Computed values

1. S3Se3V2Zn2 in Pm: PBEsol+DMFT coefficient of the T-linear term in the electronic heat capacity 75.26 mJ/(mol K²)
2. FeN2Sr in Cmce: PBEsol+DMFT coefficient of the T-linear term in the electronic heat capacity 12.896 mJ/(mol K²)
3. CrRh2 in P63/mmc, +2% biaxial strain in the (11-20) plane: PBEsol+DMFT coefficient of the T-linear term in the electronic heat capacity 7.701 mJ/(mol K²)
4. Co5Cu in Pm: PBEsol+DMFT coefficient of the T-linear term in the electronic heat capacity 110.58 mJ/(mol K²)
5. Au3InPd2 in P-6m2, on the lattice of Au3Ag2In: PBEsol+DMFT coefficient of the T-linear term in the electronic heat capacity 4.692 mJ/(mol K²)
6. TiNb3W3Al in R3, +1.5% uniaxial strain along [11-20], other dimensions held: PBEsol+DMFT coefficient of the T-linear term in the electronic heat capacity 9.176 mJ/(mol K²)
7. SnV2 in I4/mmm, at 9 GPa: PBEsol+DMFT coefficient of the T-linear term in the electronic heat capacity 6.618 mJ/(mol K²)
8. PtNi2B in Cmcm: PBEsol+DMFT coefficient of the T-linear term in the electronic heat capacity 6.108 mJ/(mol K²)
9. Co2Al3 in I4/mmm, (101) surface, 8.6 Å film: PBEsol+DMFT coefficient of the T-linear term in the electronic heat capacity 19.390 mJ/(mol K²)
10. CaLuRh2 in Cmmm: PBEsol+DMFT (remark: doubtful: the k-mesh, or the interpolation on it, may be too coarse) coefficient of the T-linear term in the electronic heat capacity 2.688 mJ/(mol K²)
11. CoIrTi6 in I4/mmm, +2.25% shear strain between [110] and [001]: PBEsol+DMFT coefficient of the T-linear term in the electronic heat capacity 36.424 mJ/(mol K²)
12. Au3Hf2Rh in P4mm: PBEsol+DMFT coefficient of the T-linear term in the electronic heat capacity 6.534 mJ/(mol K²)